Computed values

| Compound | Space group | Method | Remark | Result |
|---|---|---|---|---|
| Ca4MgAl2Si3O14 | P1 | DFT-r2SCAN | signs depend on the cell's orientation | d16 coefficient for second-harmonic generation -0.08 pm/V; d11 coefficient for second-harmonic generation 0.07 pm/V; d32 coefficient for second-harmonic generation 0.07 pm/V; d31 coefficient for second-harmonic generation -0.04 pm/V |
| copper barium tin selenide | Ama2 | DFT-r2SCAN | signs depend on the cell's orientation | d33 coefficient for second-harmonic generation 48.0 pm/V; d32 coefficient for second-harmonic generation 37.3 pm/V; d31 coefficient for second-harmonic generation -23.8 pm/V |
| CuGaSnS4 | I-4 | DFT-r2SCAN | signs depend on the cell's orientation | d31 coefficient for second-harmonic generation 25.3 pm/V; d14 coefficient for second-harmonic generation -22.2 pm/V |
| As2Se2S | R3m | DFT-r2SCAN | signs depend on the cell's orientation | d22 coefficient for second-harmonic generation 290 pm/V; d31 coefficient for second-harmonic generation 153 pm/V; d33 coefficient for second-harmonic generation 140 pm/V |
| niobium oxytrichloride | P-421m | DFT-r2SCAN | signs depend on the cell's orientation | d14 coefficient for second-harmonic generation 0.26 pm/V |
| CdZnSi2P4 | I-4 | DFT-r2SCAN | signs depend on the cell's orientation | d14 coefficient for second-harmonic generation 66.8 pm/V; d31 coefficient for second-harmonic generation -1.57 pm/V |
| Ga2GeO4 | Ama2 | DFT-r2SCAN | signs depend on the cell's orientation | d33 coefficient for second-harmonic generation -4.73 pm/V; d31 coefficient for second-harmonic generation -1.63 pm/V; d32 coefficient for second-harmonic generation -0.33 pm/V |
| Ag2TeSeS2 | Cc | DFT-r2SCAN | signs depend on the cell's orientation | d13 coefficient for second-harmonic generation 74.1 pm/V; d33 coefficient for second-harmonic generation -60.8 pm/V; d32 coefficient for second-harmonic generation -39.6 pm/V; d31 coefficient for second-harmonic generation -34.2 pm/V; d11 coefficient for second-harmonic generation -31.9 pm/V; d12 coefficient for second-harmonic generation 21.8 pm/V |
| copper zinc silicon selenide | I-4 | DFT-r2SCAN | signs depend on the cell's orientation | d14 coefficient for second-harmonic generation -26.1 pm/V; d31 coefficient for second-harmonic generation -23.2 pm/V |
| PZT 75/25 | P1 | DFT-r2SCAN | signs depend on the cell's orientation | d14 coefficient for second-harmonic generation -0.77 pm/V; d23 coefficient for second-harmonic generation -0.43 pm/V; d12 coefficient for second-harmonic generation -0.27 pm/V; d13 coefficient for second-harmonic generation -0.26 pm/V |
| Ba2Y3Si2O8F5 | Pba2 | DFT-r2SCAN | signs depend on the cell's orientation | d33 coefficient for second-harmonic generation 0.88 pm/V; d32 coefficient for second-harmonic generation -0.55 pm/V; d31 coefficient for second-harmonic generation 0.15 pm/V |
| C9H6N12S4Zn4 | R3m | DFT-r2SCAN | signs depend on the cell's orientation | d33 coefficient for second-harmonic generation 1.90 pm/V; d22 coefficient for second-harmonic generation 1.49 pm/V; d31 coefficient for second-harmonic generation -0.67 pm/V |